DFT results

r²SCAN+rVV10 gives LiRaBiTe3 (space group Cmcm, no. 63) a magnetic moment of 0.00 μB/formula unit.
r2SCAN predicts that CoRhAs (space group P-62m, no. 189) (remark: another spin order may be lower) has a magnetic moment of 1.43 μB/formula unit.
LAK predicts that filled skutterudite CeRu4P12 has a magnetic moment of 0.00 μB/formula unit.
r²SCAN+rVV10 gives BaPuCl4 (space group C2/c) a magnetic moment of 6.0 μB/formula unit.
r2SCAN gives Li2AgNbO4 (space group I-42m, no. 121) a magnetic moment of 0.00 μB/formula unit.
HSE06 predicts that PrCO (space group C2/m, no. 12) (remark: 4f moments left out) has a magnetic moment of 0.00 μB/formula unit.
r²SCAN+rVV10 gives PbYIO6 (space group P-31c, no. 163) a magnetic moment of 0.00 μB/formula unit.
r²SCAN+rVV10 gives alpha-BiBr (space group C2/m, no. 12) a magnetic moment of 0.00 μB/formula unit.
r²SCAN+rVV10 predicts that MgIn10Se10S6 (space group Pnnm, no. 58) has a magnetic moment of 0.00 μB/formula unit.
r2SCAN gives La3Nb4C7 (space group Immm, no. 71) a magnetic moment of 0.00 μB/formula unit.
r2SCAN predicts that InAlN2 (space group I-42d, no. 122) has a magnetic moment of 0.00 μB/formula unit.
r2SCAN gives KLa(CO3)2 (space group P-42_1m, no. 113) a magnetic moment of 0.00 μB/formula unit.